Computed values

According to PBEsol, AlB₄N₅ (I-4m2) has an electron effective mass m* of 0.50 m0.